Computed values

amorphous 78SnO2-22In2O3 (mol%); r²SCAN+rVV10 (remark: a learned potential made the glass); vibrational entropy at 300 K: 2.48 k_B per atom; zero-point energy: 66.0 meV/atom
a-Ge20Te50Se25S5; r²SCAN+rVV10 (remark: a learned potential made the glass); vibrational entropy at 300 K: 5.40 k_B per atom; zero-point energy: 23.5 meV/atom
amorphous 65.2HfO2-8.7Y2O3-17.4ZrO2-8.7MgO (mol%); r²SCAN+rVV10 (remark: a learned potential made the glass); vibrational entropy at 300 K: 2.42 k_B per atom; zero-point energy: 66.5 meV/atom
amorphous W70Si19Ti11 alloy; DFT (r2SCAN) (remark: a learned potential made the glass; some cells are partly ordered); vibrational entropy at 300 K: 3.98 k_B per atom; zero-point energy: 34.1 meV/atom
amorphous 78.2HfO2-11.7Al2O3-10.1TiO2 (mol%); r²SCAN+rVV10 (remark: a learned potential made the glass); vibrational entropy at 300 K: 2.25 k_B per atom; zero-point energy: 72.7 meV/atom
amorphous 59.9HfO2-27.1SiO2-13Al2O3 (mol%); r²SCAN+rVV10 (remark: a learned potential made the glass); vibrational entropy at 300 K: 2.09 k_B per atom; zero-point energy: 81.4 meV/atom
amorphous 57.1SiO2-14.3La2O3-28.6ZrO2 (mol%); r²SCAN+rVV10 (remark: a learned potential made the glass); vibrational entropy at 300 K: 2.16 k_B per atom; zero-point energy: 82.9 meV/atom
amorphous 71Ta2O5-17Al2O3-12Y2O3 (mol%); r²SCAN+rVV10 (remark: a learned potential made the glass); vibrational entropy at 300 K: 2.37 k_B per atom; zero-point energy: 73.3 meV/atom